DFT results

r²SCAN predicts that ZrTi (Pmma) has a volume of the unit cell (4 atoms) of 82.16 Å³.
MACE-MPA-0 (machine-learned potential) predicts that ZnSiO3 (zinc metasilicate) (#38) has a unit cell volume of 135.2 Å³ and a number of atoms in the cell of 10.
r²SCAN predicts that VCr (#65) has a unit cell volume (Z = 2) of 48.55 Å³.
GGA-PBEsol predicts that orthorhombic ZnGeN2 (Pna21) has a unit cell volume (Z = 4) of 181.2 Å³ and a volume per atom of 11.33 Å³.
MACE-MPA-0 (machine-learned potential) gives ZrHf2TiN4 (Cm) a volume of the conventional unit cell of 181.6 Å³ and a number of formula units Z of 2.
GGA-PBEsol predicts that K3NaO2 (#164) (remark: doubtful) has a unit cell volume of 321.2 Å³ and a number of formula units Z of 2.
r²SCAN predicts that tetragonal pentavanadium trisilicide has a volume of the conventional unit cell of 410.6 Å³, a number of formula units Z of 4 and a volume per atom of 12.83 Å³.
r2SCAN+rVV10 gives In3P2 (#166) a unit cell volume (hexagonal axes, 30 atoms) of 756.9 Å³.
PBE+U predicts that SbFe3F12 (#229) has a unit cell volume (32 atoms) of 526.1 Å³.
r²SCAN predicts that Mn15FeV4N20 (#83) has a unit-cell volume (Z = 1) of 364.8 Å³ and a volume per atom of 9.120 Å³.
r²SCAN gives B3 beryllium selenide a cell volume V (Z = 4) of 138.2 Å³.
PET-OMat-S+D3(BJ) (machine-learned potential) predicts that ZrTiS6 (#6) has a unit cell volume (8 atoms) of 151.5 Å³ and a volume per atom of 18.94 Å³.